DFT results

Calculations on orthorhombic HfNbMn (space group Imma, #74) with DFT (r2SCAN) yield a volume of 18 Å³/atom.